Simulation summary

compound, space group, system, theory, remark, result
AuGeN, #11, -, r2SCAN meta-GGA, -, net magnetization 0.00 μB/atom
Cd4Pb2Se3STe2, C2, -, HSE06 hybrid DFT, -, lowest optical phonon frequency at Γ (imaginary shown as negative) 21.93 1/cm
MgNi3Si2, #44, -, DFT (PBEsol), -, net magnetization 0.00 μB/atom
BaIr2O6, P-31m, -, HSE06 hybrid DFT, -, computed min. direct gap 1.38 eV
CaAg4MgO4, P-3m1, -, r2SCAN meta-GGA, the magnetic order is undecided, net magnetization 0.06 μB/atom
CaBi2Ta2O9, Cmc21, holes, r2SCAN+SOC, "The holes are so heavy that they may hop rather than move in bands, which the calculation assumes", Seebeck coefficient at 600 K and a carrier concentration of 1e+18 cm⁻³ 812 μV/K; Seebeck coefficient at 600 K and a carrier concentration of 1e+19 cm⁻³ 614 μV/K; Seebeck coefficient at 600 K and a carrier concentration of 1e+20 cm⁻³ 416 μV/K; Seebeck coefficient at 600 K and a carrier concentration of 1e+21 cm⁻³ 219 μV/K
TiNiGa, P-62m, -, r2SCAN meta-GGA, -, Néel transition temperature 18 K; mean-field transition temperature TMF 70 K; Curie–Weiss temperature 61 K
ScWN3, #161, -, r2SCAN+SOC, -, undoped Seebeck coefficient at 900 K -535 μV/K